According to GGA-PBEsol, Hf1 Ta2 Zn3 (No. 123) has a density of states within about 0.2 eV of the Fermi level of 0.487 states/eV per atom.